When hexagonal Ti3GaC2 (space group P6_3/mmc) is calculated with DFT (r2SCAN), the rigidity modulus is 137 GPa and the Young modulus is 325 GPa. When tetragonal AgBiOS (space group P4/nmm) is calculated with DFT (r2SCAN), the Pugh's ductility index (B/G) is 2.62, the longitudinal sound velocity is 3.92 km s⁻¹, the transverse speed of sound is 1.97 km s⁻¹, the average acoustic velocity is 2.21 km s⁻¹, the Debye temperature is 252 K and the minimum lattice thermal conductivity κ_min is 0.64 W/mK. We ran the study of a defect (r2SCAN+rVV10, along one configuration coordinate) on Ga replacing C (Ga_C) in triclinic MgC20N2F28 (space group P-1) and found that its full width at half maximum of the defect emission at room temperature is 0.53 eV and its Huang-Rhys factor of the defect is 3.6. When a (010)-oriented monoclinic Sr7Mn4O12 surface (space group P2_1/c) (top layer O, then O, SrMn and O, from the bulk band edges) is calculated with r2SCAN+U, the CBM depth below vacuum is 1.8 eV. We ran r2SCAN+rVV10 on Sr5IrSnN2 (space group P4/mmm) and found that its Sr 4d projected DOS at the Fermi level (states/eV per Sr atom) is 0.17, its Ir 5d projected DOS at the Fermi level (states/eV per Ir atom) is 0.066, its Sn 5s projected DOS at the Fermi level (states/eV per Sn atom) is 0.008, its Sn 5p projected DOS at the Fermi level (states/eV per Sn atom) is 0.095 and its N 2p projected DOS at the Fermi level (states/eV per N atom) is 0.027. When a Zr antisite on the Sr site (Zr_Sr) in monoclinic Sr2Zr3O8 (space group C2/m) (at the defect's most favorable μ limit) is calculated with r2SCAN with HSE06 band edges (remark: further charges may be stable), the formation energy at the VBM for charge state +2 is -7.52 eV and the formation energy at the VBM for charge state +1 is -2.97 eV. We ran hybrid DFT (HSE06) on Ca4SbAs (space group P4/mmm) and found that its lowest optical-branch frequency at the BZ center (negative for an imaginary mode) is 98.42 1/cm. When triclinic CsS3 (space group P-1) is calculated with r2SCAN with spin–orbit coupling, the VB spin splitting is 0.00 meV, the VB spin-splitting coefficient α is 0.00 eV Å, the CB spin splitting is 0.00 meV and the linear spin-splitting coefficient of the conduction band is 0.00 eV Å. When hexagonal Ti5P3 (space group P6_3/mcm) is calculated with DFT (r2SCAN), the rigidity modulus is 63 GPa and the Young modulus is 166 GPa. When CaMg2Sb2 (space group P-3m1) is calculated with HSE06 with spin–orbit coupling, the a-axis electrical conductivity per relaxation time σ/τ of the undoped material at 600 K is 9.9e-05 ×10¹⁸ per Ω m s, the a-axis electrical conductivity per relaxation time σ/τ of the undoped material at 900 K is 0.0080 ×10¹⁸ per Ω m s, the undoped electrical conductivity over relaxation time along the c axis at 600 K is 8.2e-05 ×10¹⁸ per Ω m s and the undoped electrical conductivity over relaxation time along the c axis at 900 K is 0.0056 ×10¹⁸ per Ω m s. When monoclinic Rb2Ba3Cu2Sb2S10 (space group C2/m) (evaluated at temperature T = 300 K) is calculated with r2SCAN+rVV10, the median mean free path of heat carriers is 13 nm, the median vg of heat-carrying phonons is 1.8 km s⁻¹ and the median heat-carrier lifetime is 6.9 ps. We ran DFT (r2SCAN) on monoclinic neodymium dititanate (space group P2_1) (remark: 4f levels left out) and found that its E_hull is 0.0 meV/atom and its density is 6.04 g/cc. In the lab, Nd2Ti2O7 (P21/m) shows a density of 5850 kg/m³.